{"compound": "AlIr₂Ge₂", "space_group": "P3̄m1, no. 164", "system": "element: Ge", "method": "PBEsol, harmonic", "ratio of the lowest phonon gap's upper edge to its lower (1 if there is no gap) by PBEsol": 1.2, "zero-point energy by PBEsol [meV per atom]": 31.0, "vibrational entropy at 298 K by PBEsol [J/(mol K)]": 172.5, "mean frequency of Ge's vibrations by PBEsol [cm⁻¹]": 168, "mean force constant of Ge by PBEsol [N/m]": 140, "root-mean-square displacement of Ge along one axis at 0 K by PBEsol [Å]": 0.0405}
{"compound": "Cd₃SrO₄", "space_group": "Pm3̄m, no. 221", "method": "GGA-PBEsol", "mean linear thermal expansion coefficient at 300 K [10⁻⁶/K]": 16.43, "mean Grüneisen parameter at 300 K": 2.330, "heat capacity at constant pressure at 300 K [J/(mol K)]": 185.68, "entropy at 298.15 K [J/(mol K)]": 238.16}
{"compound": "PtPdI₄", "space_group": "R3̄, no. 148", "method": "r²SCAN+rVV10, harmonic, at constant volume", "harmonic heat capacity at 298 K by r2SCAN [J/(mol K)]": 145.8}
{"compound": "VTiH₃", "space_group": "P4/nmm, no. 129", "system": "element: H", "method": "PET-OMat, harmonic (on a structure that the potential relaxed and DFT didn't)", "ratio of the lowest phonon gap's upper edge to its lower (1 if there is no gap) by a learned potential": 2.59, "zero-point energy by a learned potential [meV per atom]": 154.4, "vibrational entropy at 298 K by a learned potential [J/(mol K)]": 51.5, "harmonic heat capacity at 298 K by a learned potential [J/(mol K)]": 52.0, "mean frequency of H's vibrations by a learned potential [cm⁻¹]": 1217}